First-principles data

When La2Pm3PuN6 in C2/m is calculated with HSE06 (remark: 4f levels left out), the calculated band gap is 0.00 eV. We ran r²SCAN on CrPd$_{14}$Te in P4/mmm and found that its bare plasma frequency ω$_{pl}$ is 3.17 eV, its rms band velocity at the Fermi level is 2.28 ×10⁵ m/s, its ρλ is 12.6 ×10⁻¹⁶ Ω m², its lowest plasma frequency ω$_{p}$ is 3.05 eV, its maximum plasma frequency is 3.23 eV and its ρλ along the most favorable axis is 12.3 ×10⁻¹⁶ Ω m². We ran LDA on Mn$_{2}$Ga$_{2}$Si in P-3m1 (-1% (0001) biaxial strain) and found that its magnetic moment is 0.55 Bohr magnetons per atom. When In$_{3}$AlN$_{2}$SbP in Cm is calculated with PET-OMAD-S (machine-learned potential), the ΔH$_{f}$ is -0.01 eV/atom. We ran SCAN0 on Ga$_{2}$Se$_{5}$ in I4/m and found that its calculated band gap is 3.13 eV. We ran r²SCAN on CrMnRu4 in Amm2 and found that its electronic density of states at the Fermi level N(E$_{F}$) is 0.86 per eV per atom. We ran r²SCAN on Zr$_{2}$Ni$_{3}$AuAl$_{2}$ in P3m1 and found that its Zr 4d contribution to N(E$_{F}$) in states per eV per Zr atom is 0.46, its Ni 3d contribution to N(E$_{F}$) in states per eV per Ni atom is 0.21, its Au 5d contribution to N(E$_{F}$) in states per eV per Au atom is 0.047 and its Al 3p contribution to N(E$_{F}$) in states per eV per Al atom is 0.20. When SrTiO$_{3}$/LaGaO$_{3}$ grown on LaGaO$_{3}$(001) is calculated with a dielectric-dependent hybrid+SOC (remark: this method failed a lab check: barrier for electrons), the conduction band discontinuity ΔE$_{c}$ (positive if higher in LaGaO$_{3}$) is 2.022 eV. We ran r2SCAN with HSE06 band edges on Mg on In's site in stannite CuZn2InS4 in I-42m (remark: further charges may be stable) and found that its E$_{ZPL}$ (electron capture, initial charge 0) is 1.68 eV, its structural relaxation energy after a defect of charge 0 captures an electron is 0.11 eV, its luminescence band maximum for radiative capture of an electron by the defect with charge 0 is 1.57 eV and its emission linewidth at room temperature for electron capture by the 0 charge state is 0.18 eV. When μ-Nb$_{6}$Ni$_{7}$ is calculated with r²SCAN, the ΔH$_{f}$ is -0.21 eV/atom. We ran r²SCAN on La$_{2}$Ga$_{3}$Si in Pmm2 and found that its average La Bader charge is 1.42 e, its average Ga Bader charge is -0.64 e and its average Si Bader charge is -0.93 e. We ran r²SCAN on AcFeCoB$_{2}$ in I-4m2 and found that its D(E$_{F}$) with spin-orbit interaction is 0.37 per eV per atom. When Pd$_{2}$CuAu in R3m is calculated with r²SCAN, the D(E$_{F}$) with spin-orbit interaction is 0.53 per eV per atom. When KAu2SbS4 in I222 is calculated with r2SCAN+rVV10 shifted to the HSE06 gap, the calculated absorption edge offset above E$_{g}$ is 0.64 eV, the photon energy hν at the 10 per micron onset of direct absorption is 2.59 eV, the direct absorption coefficient at 589 nm is 0.22 per μm and the ideal solar cell efficiency η (thickness L = 0.5 μm, direct absorption) is 13.1 %. We ran r²SCAN on Ba$_{6}$AgZn$_{2}$ in Immm and found that its μ$_{0M}$ is 0.001 T and its spin polarization P at the Fermi energy is -21 %. When V3Fe5B2 in P4/mbm is calculated with r²SCAN, the nearest-neighbour bond length d(Fe–B) is 2.04 angstrom, the nearest-neighbour bond length d(V–Fe) is 2.38 angstrom and the nearest-neighbour bond length d(V–B) is 2.41 angstrom. When RaGa$_{2}$Sb$_{2}$O$_{7}$ in R32 is calculated with r²SCAN, the average volume per atom is 18.7 Å³ per atom. When CaTi$_{2}$O$_{4}$ in Cmcm (double counting: following, bands: pbesol, kelvin: 600) is calculated with PBEsol+DMFT at 600 K with no U on the anions, paramagnetic, the DMFT gap in the paramagnetic phase is 0.0 eV, the DMFT mass renormalization is 1.33, the linear specific-heat coefficient γ (DMFT, per f.u.) is 7.5 mJ/(mol K²), the largest long-time local moment (z component, paramagnetic DMFT) is 0.18 μB and the maximum DMFT instantaneous local moment √⟨m_z²⟩ is 1.412 μB. We ran r2SCAN+rVV10 on Y$_{3}$In$_{3}$TiTe$_{8}$ in R-3m and found that its principal component of the electric field gradient at the titanium site is -4.80 ×10²¹ V/m², its quadrupole asymmetry parameter for titanium is 0.64, its abs(C$_{Q}$) for Ti is 28.7 MHz and its highest-frequency Ti NQR line is 5.88 MHz. We ran PBEsol on InGa$_{2}$Sc$_{3}$N$_{6}$ in Amm2 (+1% (001) biaxial strain) and found that its electron effective mass m* is 0.09 m_e. We ran r2SCAN+U shifted to the HSE06 gap on rhombohedral Br$_{6}$CeLi$_{2}$Rb in R-3 and found that its refractive index extrapolated to infinite wavelength is 1.59, its electronic contribution to the dielectric constant is 2.54, its 589 nm refractive index is 1.61, its long-wavelength birefringence is 0.020, its Δn(589 nm) is 0.022 and its V-number is 51. When Pd3Au2In3 in P63/mcm is calculated with r²SCAN, the principal component of the electric field gradient at the palladium site is -3.19 ×10²¹ V/m², the quadrupole asymmetry parameter for palladium is 0.35, the abs(C$_{Q}$) for Pd is 50.8 MHz, the highest-frequency Pd NQR line is 14.9 MHz, the principal component of the electric field gradient at the indium site is -11.3 ×10²¹ V/m² and the quadrupole asymmetry parameter for indium is 0.29. When a (100)-oriented slab of Pt$_{4}$In (≈9-Å-thick layer, film plane {310} in the underlying cubic frame) is calculated with TM, the D(E) averaged from about 0.2 eV below to about 0.2 eV above E$_{F}$ is 0.857 states/eV per atom. We ran r2SCAN+rVV10 on RbAlTiO4 in I-4 and found that its magnetic moment is 0.00 Bohr magnetons per atom.